Calculations on tetragonal GeO₂SiSr₆ [P4/mmm, tetragonal] with DFT (LDA) yield a unit cell volume of 241.6 Å³ and a number of atoms in the cell of 10.
With MACE-MPA-0 (machine-learned potential), we obtain for cubic Fe₃Al (triiron aluminide) [Pm3̄n, cubic] a unit cell volume of 97.16 Å³, a number of atoms in the cell of 8 and a volume per atom of 12.14 Å³.
Calculations on monoclinic In₂Mg₂Te₅ [C2, monoclinic] with DFT-r2SCAN yield a unit cell volume (18 atoms) of 645.5 Å³.
With DFT-PBEsol, we obtain for tetragonal Re₄ScSi₂ [P4₂/mnm, tetragonal] a unit cell volume of 214.5 Å³ and a number of atoms in the cell of 14.
With DFT-r2SCAN, we obtain for rhombohedral BiO₃Ti [R3̄c, rhombohedral] a unit cell volume (hexagonal axes, 30 atoms) of 363.0 Å³ and a volume per atom of 12.10 Å³.
Calculations on orthorhombic Sc₂Si [Pnma, orthorhombic] with DFT-r2SCAN yield a unit cell volume (Z = 4) of 245.4 Å³ and a volume per atom of 20.45 Å³.
Calculations on cubic Na₂O (sodium oxide) [Fm3̄m, cubic] with DFT-PBEsol yield a unit cell volume of 169.0 Å³, a number of formula units Z of 4 and a volume per atom of 14.09 Å³.
Calculations on monoclinic Al₄As₆GaIn₅P₄ [Pm, monoclinic] with DFT-PBEsol yield a unit cell volume of 486.6 Å³ and a number of atoms in the cell of 20.
With DFT-PBEsol, we obtain for Ag2Zn3In3 [R32] a unit cell volume (hexagonal axes, Z = 3) of 444.3 Å³ and a volume per atom of 18.51 Å³.
Calculations on orthorhombic AgLiTe [Cmme, orthorhombic] with DFT-PBEsol yield a unit cell volume of 316.6 Å³ and a number of formula units Z of 4.
Calculations on B2 AgSc [Pm3̄m, cubic] with DFT-PBE yield a unit cell volume of 40.53 Å³ and a number of formula units Z of 1.
With DFT-r2SCAN, we obtain for PbBPO5 [P3221] a unit cell volume of 285.4 Å³, a number of formula units Z of 3 and a volume per atom of 11.89 Å³.
With EAM (force field), we obtain for tetragonal Cu₂PdPt₅ [I4/mmm, tetragonal] a unit cell volume of 222.2 Å³, a number of atoms in the cell of 16 and a volume per atom of 13.89 Å³.
With MACE-MPA-0 (machine-learned potential), we obtain for monoclinic CaN₂O₂Sc₂Sr [Pm, monoclinic] a unit cell volume of 135.8 Å³ and a number of formula units Z of 1.
With r2SCAN+rVV10, we obtain for orthorhombic Cl₅CsRb₂Sr [Immm, orthorhombic] a unit cell volume (Z = 2) of 663.3 Å³ and a volume per atom of 36.85 Å³.
With r2SCAN+U+rVV10, we obtain for monoclinic Cs₂Lu₂O₁₀Ti₃ [C2/c, monoclinic] a unit cell volume (Z = 4) of 939.1 Å³.
With DFT-PBEsol, we obtain for HfZrO4 [P21] a unit cell volume (12 atoms) of 132.7 Å³ and a volume per atom of 11.06 Å³.
With DFT-PBE, we obtain for orthorhombic DyBO₃ (dysprosium borate) [P2₁2₁2₁, orthorhombic] a unit cell volume of 208.6 Å³ and a number of atoms in the cell of 20.
With MACE-MPA-0 (machine-learned potential), we obtain for tetragonal La₂NiO₆Si [P4/mmm, tetragonal] (remark: not the ground state) a unit cell volume (Z = 1) of 113.6 Å³ and a volume per atom of 11.36 Å³.
Calculations on TaNbW2C2 [Pm] with SG4 yield a unit cell volume of 77.72 Å³ and a number of formula units Z of 1.
Calculations on tetragonal Ag₅HgInPd [P4/mmm, tetragonal] with DFT-r2SCAN yield a unit cell volume of 142.7 Å³ and a number of atoms in the cell of 8.
Calculations on tetragonal Al₂BInN₄ [P4̄2m, tetragonal] with PET-OMAD-S+D3(BJ) (machine-learned potential) yield a unit cell volume of 80.57 Å³ and a number of atoms in the cell of 8.
With DFT-PBE, we obtain for lonsdaleite germanium a unit cell volume of 96.20 Å³ and a number of atoms in the cell of 4.
With HSE12s, we obtain for orthorhombic GaScZr₄ [Cmmm, orthorhombic] a unit cell volume (Z = 2) of 265.4 Å³.
Calculations on tetragonal MgO₁₂Te₃Zn₂ [P4/m, tetragonal] with DFT-PBEsol yield a unit cell volume (72 atoms) of 1007 Å³.
With r2SCAN+U, we obtain for monoclinic Fe₃Na₇O₁₀ [C2/m, monoclinic] a unit cell volume (40 atoms) of 433.2 Å³.
Calculations on orthorhombic KNbO₃ (potassium niobate) [Amm2, orthorhombic] with r2SCAN+rVV10 yield a unit cell volume (Z = 2) of 128.6 Å³.
With DFT-PBEsol, we obtain for monoclinic AsBaCuOSr [Pm, monoclinic] a unit cell volume (Z = 2) of 221.7 Å³.
With DFT-r2SCAN, we obtain for MoP2 [C2/m] a unit cell volume (Z = 4) of 175.7 Å³.
With SevenNet-0 (machine-learned potential), we obtain for monoclinic ordered Mg₀.₂₅Zn₀.₇₅O [Cm, monoclinic] a unit cell volume of 197.8 Å³ and a number of atoms in the cell of 16.
Calculations on tetragonal Co₃Ru₃TaTi [P4mm, tetragonal] with DFT-PBEsol yield a unit cell volume of 101.6 Å³, a number of formula units Z of 1 and a volume per atom of 12.70 Å³.
With rigid-ion Morse (force field), we obtain for beta-cristobalite SiO2 [I-42d] (remark: doubtful) a unit cell volume (Z = 4) of 204.1 Å³.